| formula | symmetry | case | method | result |
|---|---|---|---|---|
| AgAlSeS | I212121 | electrons | HSE06 + SOC | Seebeck coefficient at 300 K (doping 1e+18 per cm³) -294 μV/K; Seebeck coefficient at 300 K (doping 1e+19 per cm³) -121 μV/K; Seebeck coefficient at 300 K (doping 1e+20 per cm³) -32 μV/K |
| ordered Hg0.25Cd0.75Te | P-4m2 | fluorine atom occupying a tellurium lattice site (F_Te), site 2g at 0 0.5 0.13, in the growth that favours it most | r²SCAN+rVV10 with HSE06 band edges | formation energy with Fermi level at valence band top (charge +1) 0.50 eV; formation energy with Fermi level at valence band top (charge -1) 2.04 eV |
| K3GdI6 | C2 | - | r²SCAN+rVV10 | site moments (Gd) 7.01 μB |
| GaAs (001) covered by VP | - | - | r2SCAN | interface energy 1.77 J/m² |
| K2TiS3 | C2/c | - | r2SCAN | bulk modulus 29 GPa |
| Sr2ScSbO6 | C2/m | - | optB88-vdW | energy of formation -3.08 eV/atom |
| C12H17KO | P21 | - | r²SCAN+rVV10 | nearest neighbours (H–C) 1.08 Å; nearest neighbours (C–O) 1.30 Å; nearest neighbours (C–C) 1.39 Å; nearest neighbours (K–O) 2.52 Å |
| TiNbAu6 | C2/m | - | r2SCAN | theoretical band gap 0.00 eV |
| C4H10ClNO | P-1 | - | r²SCAN+rVV10 | field gradient Vzz (O) -18.8 ×10²¹ V/m²; field gradient's asymmetry (O) 0.87; quadrupole coupling size (O) 11.7 MHz; highest NQR line (O) 3.15 MHz; field gradient Vzz (N) -2.62 ×10²¹ V/m²; field gradient's asymmetry (N) 0.39 |
| BaAgBSe3 | C2/m | - | r²SCAN+rVV10 | electron mass (along b) 0.25 m_e; electron mass (at 12° from [10−1]) 0.82 m_e; electron mass (at 10° from [101]) 2.8 m_e |
| LuPt3Ge | P4mm | - | optB88-vdW | energy of formation -0.87 eV/atom |
| Zn2GaPN4 | I-4 | +2% biaxial strain in the (001) plane | PBEsol | lowest optical phonon at the zone centre (negative if imaginary) 167.5 cm⁻¹ |